Computed values

At the r²SCAN level, Ti8C4O3 [C2/m] shows a unit cell volume of 315.9 Å³ and a number of atoms in the cell of 30. At the DFT-LDA level, Sn2Ge2SeS [P4mm] shows a unit cell volume of 128.0 Å³, a number of atoms in the cell of 6 and a volume per atom of 21.34 Å³. At the r2SCAN+rVV10 level, Li4NBr [R-3m] shows a unit cell volume (hexagonal axes, 18 atoms) of 242.3 Å³. According to HSE, AlNaO2 [I-42d] has a unit cell volume of 195.7 Å³, a number of atoms in the cell of 16 and a volume per atom of 12.23 Å³.